{"compound": "C20H15I2NO", "space_group": "#2", "method": "r²SCAN+rVV10", "ΔE_hull [meV/atom]": 236, "cohesive energy [eV/atom]": 5.12, "crystal density [g/cc]": 1.94, "E_form (SOC) [eV/atom]": 0.001}
{"compound": "RbPuH2Br8", "space_group": "#2", "method": "r²SCAN+rVV10", "ΔE_hull [meV/atom]": 44, "cohesive energy [eV/atom]": 2.82, "crystal density [g/cc]": 4.50, "E_form (SOC) [eV/atom]": -1.083}